We ran r²SCAN+rVV10 on a-SnTeS (atomic ratio Sn:Te:S = 8:85:7) (remark: a learned potential made the glass) and found that its mass density is 5.70 g/cm^3.
We ran PBEsol on Cr3TcB8 (Pm) and found that its ρ is 5.94 g/cm^3, its E<sub>hull</sub> (compound itself excluded from the hull) is 33 meV/atom and its electronic DOS g(E<sub>F</sub>) is 0.30 per eV per atom.